Simulation summary

[r2SCAN+rVV10] interface between Rh(001) and TiAl-ended antiperovskite-type Ti3AlC(111): interlayer distance at the interface = 1.84 Å
[r2SCAN+rVV10] interface between Rh(001) and B-type pentoxide-type Ta2O5(100): interlayer distance at the interface = 1.66 Å
[r2SCAN+rVV10] interface between Pd(001) and calcite-type CaCO3(10−14): interlayer distance at the interface = 2.06 Å
[r2SCAN+rVV10] Ni(111) on WO3(010) (monoclinic tungsten trioxide structure): interlayer distance at the interface = 1.33 Å
[r2SCAN+rVV10] interface between Ru(0001) and β-YF3-type YF3(010): interlayer distance at the interface = 2.48 Å
[r2SCAN+rVV10] Os(0001) on In2O3(01−12) (corundum structure): interlayer distance at the interface = 1.93 Å
[r2SCAN+rVV10] interface between CoAl(110) and fluorite-type BaF2(110): interlayer distance at the interface = 2.20 Å
[r2SCAN+rVV10] CuPd(110) on KTaO3(110) (cubic perovskite structure): interlayer distance at the interface = 1.81 Å